r²SCAN run on La6Sc2Mg (C2/m) finished: states at the Fermi level = 1.27 per eV per atom
GGA-PBEsol run on tetragonal AuReTaTi (No. 129) finished: formation energy = -0.43 eV per atom
r²SCAN run on orthorhombic SnHfTi2 (No. 63) finished: density of states within about 0.2 eV of the Fermi level = 0.601 states/eV per atom
r2SCAN with hybrid band edges run on amorphous Be0.6Hf0.4O1.4/GaN interface (remark: a learned potential made the glass) finished: hole barrier = 1.333 eV
r²SCAN run on monoclinic Bi2Rh3Se2(001) surface (No. 12), top layer 2 Se, then RhBi finished: work function = 4.42 eV
r2SCAN+rVV10 with HSE06 band edges run on P-62m TaN(11-20) on Fm-3m GeTe(100) (remark: this method failed a lab check: a barrier's change between two metals on one substrate) finished: electron barrier = 0.68 eV, hole barrier = -0.39 eV
r2SCAN+rVV10 run on rhombohedral Bi3Y8SbTe4 (No. 166) finished: field gradient Vzz (Bi) = 3.31 ×10²¹ V/m², field gradient's asymmetry (Bi) = 0.06, quadrupole coupling size (Bi) = 33.8 MHz, highest NQR line (Bi) = 5.63 MHz, field gradient Vzz (Sb) = 1.63 ×10²¹ V/m², field gradient's asymmetry (Sb) = 0.00
r2SCAN with HSE06 band edges run on GaAlN2 (I-42d), N on Ga's site (remark: further charges may be stable) finished: zero phonon line (hole capture at charge 0) = 2.18 eV, relaxation energy (hole capture at charge 0) = 1.24 eV, mean phonon energy (hole capture at charge 0) = 36 meV, lower bound on the Huang Rhys factor (hole capture at charge 0) = 34.6, classical barrier to nonradiative capture (hole capture at charge 0) = 0.18 eV, emission peak if radiative (hole capture at charge 0) = 0.94 eV
N12 run on tetragonal ordered Cd0.5Zn0.5S0.5Se0.5 (No. 115), keeping the MgZnSSe lattice finished: static dielectric constant = 9.2
r2SCAN+rVV10 run on SrAg5(10-10) covered by MnGa(101) finished: work of separation = 1.77 J/m², shortest distance across = 2.61 Å, contact potential = 0.46 eV
r²SCAN run on Yb-124 (Cu4YbBa2O8) finished: field gradient Vzz (Ba) = 10.7 ×10²¹ V/m², field gradient's asymmetry (Ba) = 0.58, quadrupole coupling size (Ba) = 61.0 MHz, highest NQR line (Ba) = 32.2 MHz
r²SCAN run on Mg2Ru2Ge (P4/mbm) finished: log moment slope with log volume = 3.19, hydrostatic bulk modulus = 116 GPa
r2SCAN+rVV10 run on melt-quenched amorphous S0.71Se0.19In0.1 (remark: a learned potential made the glass) finished: harmonic heat capacity (100 K) = 0.292 J/(g K), harmonic heat capacity (150 K) = 0.365 J/(g K), harmonic heat capacity (200 K) = 0.410 J/(g K), harmonic heat capacity (250 K) = 0.438 J/(g K), harmonic heat capacity (300 K) = 0.456 J/(g K), harmonic heat capacity (400 K) = 0.476 J/(g K)
HSE06+SOC run on monoclinic Ti3PbO7 (No. 11), hole-type charge carriers finished: Seebeck coefficient at 600 K (doping 1e+18 per cm³) = 703 μV/K, Seebeck coefficient at 600 K (doping 1e+19 per cm³) = 505 μV/K, Seebeck coefficient at 600 K (doping 1e+20 per cm³) = 307 μV/K, Seebeck coefficient at 600 K (doping 1e+21 per cm³) = 113 μV/K
r²SCAN run on cubic In2Au (No. 225) finished: formation energy = -0.31 eV per atom [lab value: formation enthalpy -18 kcal/mol (298.15 K)]
r²SCAN run on tetragonal MnZrGe (No. 129) finished: states at the Fermi level = 0.43 per eV per atom